Hf₄N (Pm3̄m, cubic)
functional: r2SCAN meta-GGA
D_calc: 13.32 g/cc
formation energy with respect to competing phases: 82 meV/atom
atomisation energy per atom: 6.81 eV per atom
D(E_F): 0.86 per eV per atom

FeCo5 (P4/mmm)
functional: r2SCAN meta-GGA
number of 3d electrons per iron atom in filled states: 6.7
normalized first moment of the occupied Fe 3d projected density of states about E_F: -2.81 eV
number of 3d electrons per cobalt atom in filled states: 7.8
normalized first moment of the occupied Co 3d projected density of states about E_F: -2.88 eV

Ba3Nb2S7 (I4/mmm)
functional: optB88-vdW
near-Fermi-level density of states (DOS, window half-width ≈ 0.4 eV): 0.280 states/eV per atom

Ti₄AlGe₆Si (I4̄m2, tetragonal)
functional: r2SCAN meta-GGA
compression modulus: 122 GPa

Ba3Si6O9N4 (P3)
functional: the RPA on formation and cohesion (on r2SCAN's orbitals)
cohesive energy in the random-phase approximation: 5.97 eV per atom
E_f (RPA): -2.64 eV per atom

Al₂GaAs₃ (R3, rhombohedral)
functional: r2SCAN+D3(BJ)
min. optical phonon freq. at Γ (imag. as negative): 69.50 1/cm
mean electronic dielectric constant ε_∞: 9.015
long-wavelength refractive index n_∞ averaged over polarisation directions: 3.002

BeGeAs₂ (I4̄2d, tetragonal), Hᵢ center
functional: the study of a defect in HSE06 (with r2SCAN's lattice and size correction)
donor ionisation energy E_C − E_D calculated with HSE06: 0.22 eV
HSE06 depth of the defect's deepest level from the nearer band edge: 0.22 eV

glassy La-Al-O-N (cation ratio La:Al = 52:48, N/(N+O) = 0.18)
functional: r2SCAN+rVV10
remark: a learned potential made the glass
material density: 5.020 g/cc
Young's modulus of elasticity: 95.681 GPa
mean number of nearest neighbours around a cation: 5.369
mean bond distance: 2.253 angstrom
energy of formation from the elements: -3.107 eV per atom

Hf₂AsTe₂ (R3̄m, rhombohedral)
functional: r2SCAN meta-GGA
compression modulus: 31 GPa

Mg₃Cu₂In (P4/mmm, tetragonal), keeping the Mg₃Au₂In lattice
functional: HSE06 hybrid DFT
calculated bandgap energy: 0.00 eV

MgTaV₂O₆ (P1, triclinic)
functional: r2SCAN+U
C11: 288 GPa
C12: 125 GPa
C13: 127 GPa
C22: 274 GPa
C23: 125 GPa
C33: 285 GPa

Pt₃ZnSi₅ (C2/c, monoclinic)
functional: r2SCAN meta-GGA
compression modulus: 164 GPa

LaAu₈Ga₄ (I4/mmm, tetragonal)
functional: r2SCAN meta-GGA
ρ × λ (worst axis): 17.0 ×10⁻¹⁶ Ω m²

Nb₂C (P3̄m1, trigonal)
functional: OFR2
remark: doubtful
mean magnitude of the group velocity on the Fermi surface: 2.865 10⁵ m/s

VRuP (P2₁/m, monoclinic)
functional: r2SCAN meta-GGA
avg. Bader vol. (V): 10.0 Å3
avg. Bader vol. (Ru): 15.1 Å3
avg. Bader vol. (P): 14.7 Å3

Mg₅NpN₅ (C2/m, monoclinic)
functional: r2SCAN meta-GGA
m_h* at 17° from [101]: 1.4 m_e
b-axis hole mass m_h,b: 1.5 m_e
m_h* at 11° from [101̄]: 1.9 m_e

Sr2PbCl6 (P42/mnm)
functional: r2SCAN+rVV10 shifted to the HSE06 gap
RI (long-wavelength limit): 1.73
ε_inf: 3.01
real part of the complex refractive index at 589 nm: 1.77
long-wavelength birefringence: 0.042
birefringence Δn at 589 nm: 0.045
Abbe coefficient: 30

amorphous Zn49Ga25Zr20In6 oxide
functional: r2SCAN+rVV10
remark: a learned potential made the glass
material density: 5.417 g/cc
Young's modulus of elasticity: 100.477 GPa
mean number of nearest neighbours around a cation: 4.711
mean bond distance: 2.003 angstrom
energy of formation from the elements: -2.200 eV per atom

Mg₃SbN (P6₃/mmc, hexagonal)
functional: diffusion Monte Carlo on cohesion (with LDA's fixed nodes, against r2SCAN)
DMC correction to E_coh: -0.09 eV per atom

CuSiO₃·H₂O (R3̄, rhombohedral)
functional: r2SCAN+U
d_NN(H–O): 0.98 angstrom
d_NN(Si–O): 1.61 angstrom
d_NN(Cu–O): 1.95 angstrom

ThZn₃Ga (I4mm, tetragonal)
functional: r2SCAN meta-GGA
number of 4s electrons per gallium atom in filled states: 1.3
normalized first moment of the occupied Ga 4s projected density of states about E_F: -6.80 eV
number of 4p electrons per gallium atom in filled states: 3.0
normalized first moment of the occupied Ga 4p projected density of states about E_F: -2.72 eV

Fr2AgF8 (I4/mmm)
functional: r2SCAN meta-GGA
atomic volume: 19.4 Å³/atom

BaAu₂Sn (R3̄m, rhombohedral)
functional: r2SCAN meta-GGA
bare Drude plasma energy: 5.21 eV
lowest principal unscreened plasma frequency: 1.57 eV
first (lowest) plasmon energy: 8.63 eV
LSPR quality factor −ε′/ε″ (λ = 633 nm): 0.72
solar absorptance of an opaque sample: 39 %

Ru₂PdGa₃ (Cmmm, orthorhombic)
functional: r2SCAN meta-GGA
density of electronic states at ε_F: 0.20 per eV per atom